Calculated properties

| formula | space group | case | theory | vacancy-induced change in total magnetic moment [Bohr magnetons] |
|---|---|---|---|---|
| hexagonal LaMg<sub>3</sub>Ag<sub>2</sub> | P6/mmm | neutral Va<sub>Mg</sub> center | r²SCAN | 0.00 |